According to r²SCAN, CoGa3Ru2Sc3 (No. 189) has an interband ε_2 at 3 eV of 15 and an interband ε_2 at 5 eV of 9.2.
At the r²SCAN level, B5N4Sb (No. 44) shows a mean density of states in a window of roughly ±0.2 eV centred on E_F of 0.163 states/eV per atom.
At the r²SCAN level, TaNbCrRu (F-43m) shows a compression modulus of 249 GPa.
At the r²SCAN level, V2RuIr (Immm) shows a DOS at E_F of 0.46 per eV per atom.
According to r2SCAN+rVV10, GaIn3Te4 (No. 121) (remark: has imaginary modes; without LO-TO splitting) has a maximum zone-center phonon frequency (no LO-TO splitting) of 208 cm-1.
According to r²SCAN, MgSnSr (No. 189) has a solar absorptance of an opaque sample of 46 %, a light transmittance τ_v of a 10 nm layer of 18 %, a width of the hyperbolic region of 0.00 eV and a mean ε2 over 800–2500 nm (interband only, no Drude term) of 6.1.
According to r2SCAN+D3(BJ), Mg2Zn3Se5 (R3m) has a conduction-band effective mass of 0.16 m_0.
According to r²SCAN, Pd7Sc4Si2 (No. 55) has an average volume per atom of 16.3 Å³/atom.
According to r2SCAN+D3(BJ)-ATM, IO6PtRb (No. 149) has a lowest ω_opt(Γ) (< 0 if imaginary) of 72.08 cm-1, an average high-frequency dielectric constant of 3.715, a long-wavelength index of refraction (isotropic average) of 1.927 and an extraordinary minus ordinary refractive index of -0.519.
At the r²SCAN level, Ge2InY2 (No. 127) shows an intraband plasma frequency of 3.69 eV, a square root of the mean-square Fermi velocity of 5.25 ×10⁵ m/s, a ρλ of 19.8 ×10⁻¹⁶ Ω m², a minimum plasma frequency of 3.52 eV, a largest intraband plasma frequency of 4.01 eV and a resistivity × MFP along the best axis of 16.1 ×10⁻¹⁶ Ω m².
At the r²SCAN level, Au4Fr3 (No. 63) shows a N(E_F) with SOC of 0.20 per eV per atom.
According to MACE-MPA-0 (machine-learned potential), Al3MgSr2 (No. 8) has a polycrystalline shear modulus in the Voigt-Reuss-Hill approximation of 22.19 GPa, a Young's modulus E in the Hill approximation of 55.74 GPa, a VRH Poisson's ratio of 0.256, a polycrystalline P-wave velocity of 4.816 km/s, a polycrystalline transverse sound velocity of 2.759 km/s and a θ_D^el of 305.6 K.